Simulation summary

SCAN+rVV10 run on triclinic AlPS2TeSe (space group P1, #1) finished: cell volume V = 155.5 Å³, number of formula units Z = 1, volume per atom = 25.92 Å³
PBEsol run on cubic AlP finished: unit-cell volume = 163.7 Å³, number of atoms in the cell = 8, volume per atom = 20.46 Å³
SevenNet-0 (machine-learned potential) run on ilmenite CdSnO3 (space group R-3, #148) finished: cell volume V (hexagonal axes, 30 atoms) = 407.9 Å³, volume per atom = 13.60 Å³
PET-OMat-S (machine-learned potential) run on tetragonal Hf2TiVN4 (space group P4mm, #99) finished: unit cell volume = 85.37 Å³, number of formula units Z = 1
PBEsol run on orthorhombic ScTaO4 (space group Cmmm, #65) finished: cell volume V = 142.0 Å³, number of atoms in the cell = 12, volume per atom = 11.83 Å³
PBEsol run on InCuSn2 (space group P-6m2) finished: unit cell volume (8 atoms) = 185.1 Å³
r2SCAN run on trigonal Li2Co12Ni7 (space group P3m1, #156) finished: unit cell volume (21 atoms) = 228.1 Å³
vdW-DF2 run on tetragonal Al2Te3 (space group I41md, #109) finished: conventional cell volume = 777.0 Å³, number of atoms in the cell = 20, volume per atom = 38.85 Å³
r2SCAN run on La2PtCuSi4 (space group Amm2) finished: unit-cell volume = 307.8 Å³, number of formula units Z = 2
PBEsol run on cubic Ni3Si (space group Fm-3m, #225) finished: cell volume V = 167.2 Å³, number of atoms in the cell = 16
PET-OMat-S+D3(BJ) (machine-learned potential) run on monoclinic TiS2Br2 (space group C2/m, #12) finished: unit-cell volume (Z = 4) = 462.6 Å³
r²SCAN+rVV10 run on rhombohedral CsMgF3 (space group R-3m, #166) finished: volume of the unit cell (hexagonal axes) = 504.3 Å³, number of formula units Z = 6
PBEsol run on tetragonal HfPt2 (space group I4/mmm, #139) finished: conventional cell volume = 101.1 Å³, number of atoms in the cell = 6, volume per atom = 16.85 Å³
r²SCAN+rVV10 run on Co2AlSn2 (space group P-3m1) finished: conventional cell volume = 78.43 Å³, number of formula units Z = 1
HSE06 run on KLaNiWO6 (space group P21/m) finished: unit cell volume (Z = 2) = 246.6 Å³, volume per atom = 12.33 Å³
r²SCAN+rVV10 run on orthorhombic Sb2O3 (space group Iba2, #45) finished: volume of the conventional unit cell = 326.0 Å³, number of formula units Z = 4